First-principles data

| Compound | Space group | Case | Method | MFA critical temperature from a fit to magnetic orderings calculated with HSE06 [K] | Curie–Weiss temperature Θ$_{CW}$ from a spin-model fit to HSE06 energies of magnetic orders [K] | Spin-wave bandwidth (HSE06, total-energy mapping) [meV] |
|---|---|---|---|---|---|---|
| Ni$_3$Fe$_8$TeO$_{18}$ | P3 | transition: either | HSE06 fit to orders | 915 | -825 | 105 |